Computed values

Crystal  Symmetry  System  Method  Remark  RPBE energy barrier for dissociative chemisorption of N2(g) [eV]  Transition-state energy ETS for dissociative adsorption of N2 with the RPBE functional [eV]  RPBE energy of N2 fragments coadsorbed on neighboring sites [eV]
Ni2Ga2Si  P-3m1  (01-12) facet  RPBE  on (01−12), nearest to Si  2.96  2.96  1.78
LaRhIn  P-62m  (11-21) facet  RPBE  on the LaRh side of (11−21), nearest to Rh  1.21  1.21  -0.02